Calculated properties

According to r2SCAN, LiPu2Nb3N6 (C2/m) has an energy of formation of -1.36 eV/atom.
At the r²SCAN+rVV10 level, CuVSb2S6 (P1) shows a computed band gap of 0.49 eV.
According to r²SCAN+rVV10, amorphous Sn77Zn13W10 oxide (remark: a learned potential made the glass; this method failed its lab check; its conductivities tend to be low) has a Allen-Feldman thermal conductivity (100 K) of 0.398 W/(m K), a Allen-Feldman thermal conductivity (150 K) of 0.528 W/(m K), a Allen-Feldman thermal conductivity (200 K) of 0.618 W/(m K), a Allen-Feldman thermal conductivity (250 K) of 0.681 W/(m K), a Allen-Feldman thermal conductivity (400 K) of 0.783 W/(m K) and a Allen-Feldman thermal conductivity (500 K) of 0.814 W/(m K).
According to r²SCAN+U, FeMg2SbO6 (No. 146) (absolute temperature 600 K) has a lattice thermal conductivity (a) of 5.5 W/(m K), a lattice thermal conductivity (b) of 5.5 W/(m K) and a lattice thermal conductivity (c) of 5.8 W/(m K).
According to r²SCAN+rVV10, a monoclinic ZrO2 (111)/LaCuO2 (01-12) junction has a work of separation of 1.40 J/m², a shortest distance across of 2.08 Å and an interface dipole of 1.57 eV.
At the r2SCAN level, Zn5AgLa2 (No. 63) shows a states at the Fermi level per eV per atom of its element (La 5d) of 1.40, a states at the Fermi level per eV per atom of its element (La 4f) of 0.15, a states at the Fermi level per eV per atom of its element (Ag 4d) of 0.060 and a states at the Fermi level per eV per atom of its element (Zn 3d) of 0.010.
According to r2SCAN, CrCu3S4 (No. 121) has a wavelength (dip in reflectance) of 660 nm and a reflectance (dip in reflectance) of 30 %.
At the r2SCAN level, BaTe2O6 (No. 63) (absolute temperature 600 K) shows a median speed (heat carriers along the worst direction) of 2.0 km/s and a median lifetime (heat carriers along the worst direction) of 3.3 ps.
At the r2SCAN level, La6RuPdPt2 (R3) shows a volume of 30.7 Å³/atom.
At the r²SCAN+U+rVV10 level, Mn2ZnCs3Cl9 (No. 160) shows a nearest neighbours (Zn–Cl) of 2.46 Å, a nearest neighbours (Mn–Cl) of 2.52 Å and a nearest neighbours (Cs–Cl) of 3.59 Å.
According to r2SCAN, CaY2HfO6 (R3) has an energy of formation of -3.71 eV/atom.
According to r²SCAN+rVV10, the 121Sb Mössbauer effect in Na3SbSe3 (No. 198) has an isomer shift against InSb (Sb) of -3.81 mm/s, a quadrupole coupling (Sb) of 8.67 mm/s, a field gradient Vzz (Sb) of -19.8 ×10²¹ V/m² and a field gradient's asymmetry (Sb) of 0.00.